{"formula": "CaPd2Sn2", "sg": "P4/nmm", "xc": "r2SCAN", "volume of the conventional unit cell (10 atoms) [Å³]": 222.9}
{"formula": "1T-TaSe2", "xc": "HSE06+D3(BJ)", "volume of the conventional unit cell (3 atoms) [Å³]": 60.55}
{"formula": "SnGe2SiO8", "sg": "Pmmn", "xc": "r2SCAN", "volume of the conventional unit cell [Å³]": 231.2, "number of formula units Z": 2, "volume per atom [Å³]": 9.632}
{"formula": "MgO", "sg": "P42/mnm", "xc": "SCAN+rVV10", "volume of the conventional unit cell [Å³]": 97.31, "number of atoms in the cell": 8, "volume per atom [Å³]": 12.16}
{"formula": "CsAgBr2", "sg": "Cmcm", "xc": "r2SCAN", "volume of the conventional unit cell [Å³]": 550.4, "number of atoms in the cell": 16}
{"formula": "cubic perovskite SrMnO3", "xc": "r2SCAN+U", "volume of the conventional unit cell [Å³]": 54.80, "number of atoms in the cell": 5}
{"formula": "A15 Nb3Sb", "xc": "r2SCAN", "volume of the conventional unit cell [Å³]": 147.3, "number of atoms in the cell": 8}
{"formula": "Ni3Sn", "sg": "P63/mmc", "xc": "r2SCAN", "volume of the conventional unit cell (8 atoms) [Å³]": 100.6, "volume per atom [Å³]": 12.57}
{"formula": "TaCrW2C3", "sg": "R3m", "xc": "PET-OMat-S (machine-learned potential)", "volume of the conventional unit cell (hexagonal axes, Z = 3) [Å³]": 233.0, "volume per atom [Å³]": 11.10}
{"formula": "ZrSi3O8", "sg": "C2", "xc": "PBEsol", "volume of the conventional unit cell (Z = 2) [Å³]": 431.0}
{"formula": "Pr2ZnSi", "sg": "P4/mmm", "xc": "r2SCAN", "volume of the conventional unit cell [Å³]": 97.75, "number of atoms in the cell": 4}
{"formula": "ScNaSe2", "sg": "R3m", "xc": "PET-OMAD-S (machine-learned potential)", "volume of the conventional unit cell (hexagonal axes) [Å³]": 299.7, "number of atoms in the cell": 12}
{"formula": "Co10CuRu", "sg": "Cm", "xc": "PET-OMat-S (machine-learned potential)", "volume of the conventional unit cell [Å³]": 267.7, "number of formula units Z": 2}
{"formula": "Tl2Ga2Se3Te", "sg": "P3m1", "xc": "rev-vdW-DF2", "volume of the conventional unit cell [Å³]": 469.1, "number of atoms in the cell": 16, "volume per atom [Å³]": 29.32}
{"formula": "Y3MgN", "sg": "Pm-3m", "xc": "PBE", "volume of the conventional unit cell (Z = 1) [Å³]": 116.2}
{"formula": "Ca2MnS3", "sg": "C2/m", "xc": "PBEsol", "volume of the conventional unit cell [Å³]": 242.1, "number of formula units Z": 2}
{"formula": "Ba2Ge2As3P", "sg": "C2", "xc": "PBEsol", "volume of the conventional unit cell [Å³]": 433.5, "number of atoms in the cell": 16}
{"formula": "RhCu", "sg": "P4/nmm", "xc": "PET-OMAD-S (machine-learned potential)", "volume of the conventional unit cell (4 atoms) [Å³]": 50.21}
{"formula": "Sc6TaSbO2", "sg": "Fm-3m", "xc": "r2SCAN", "volume of the conventional unit cell [Å³]": 695.3, "number of atoms in the cell": 40}
{"formula": "Ba4NS", "sg": "C2/m", "xc": "r2SCAN+rVV10", "volume of the conventional unit cell (Z = 2) [Å³]": 471.1}
{"formula": "L12 Pd3Sn", "sg": "Pm-3m", "xc": "PBE", "volume of the conventional unit cell (4 atoms) [Å³]": 65.88}
{"formula": "SiO2", "sg": "C2", "xc": "CHGNet 0.3.0 (machine-learned potential)", "volume of the conventional unit cell (24 atoms) [Å³]": 419.2}
{"formula": "Ca4Cd4SiGe3", "sg": "I4mm", "xc": "r2SCAN", "volume of the conventional unit cell (24 atoms) [Å³]": 566.0}
{"formula": "GdCuGe24Si32P5H", "sg": "P1", "xc": "r2SCAN", "volume of the conventional unit cell [Å³]": 1328, "number of formula units Z": 1}